DFT results

HfTa₃N₆ (hafnium tantalum nitride) (P2₁/m, monoclinic) was studied in DFT-r2SCAN, where its Re εr at 633 nm wavelength equals 10 and its dielectric loss factor ε″ at 633 nm wavelength equals 3.5.